| Compound | Space group | System | Method | Remark | Result |
|---|---|---|---|---|---|
| cesium thallium niobium bromide (CsTlNbBr6) | C2/c | - | r2SCAN+rVV10 | - | sizes of spin moments (with spin-orbit coupling, Nb) 0.69 μB; net spin moment (with spin-orbit coupling) 1.00 μB per formula unit |
| Cu2MoSe4 | P-42m | interstitial Se | r2SCAN+rVV10 with HSE06 band edges | - | transition level above valence band (+1/0) 0.42 eV; transition level below conduction band (+1/0) 0.93 eV |
| Ba2ZnSi2O7 | C2/c | - | DFT-r2SCAN | without LO-TO splitting | highest zone-center phonon frequency 984 cm⁻¹ |
| NiSbO2 | C2221 | neutral Sb vacancy, 32-site supercell, all Δμ = 0 relative to the elemental phases | DFT-HSE06 | doubtful: it includes the strain energy of another functional's geometry | formation energy -0.24 eV |
| Ta-Fe compound Ta5Fe | P4/mmm | (110) facet, film 4.5 angstroms in thickness | DFT-PBEsol | doubtful | density of states within about 0.2 eV of the Fermi level 1.116 states/eV per atom |
| Ba2Mg(BO3)2 | R-3m | O-site F, at the chemical potential limit most favorable to the defect | r2SCAN with HSE06 band edges | - | formation energy with Fermi level in mid gap 1.18 eV |
| Ru-Cu-Al compound Ru2Cu7Al3 | I-4m2 | - | PBEsol+DMFT | - | largest lasting moment of a d shell in the paramagnet 0.298 μB; largest instantaneous moment of a d shell 1.451 μB; mass enhancement of the quasiparticles 1.220 |
| W-Ru compound WRu3 | P63/mmc | - | DFT-r2SCAN | - | net magnetic moment 0.00 μB per atom |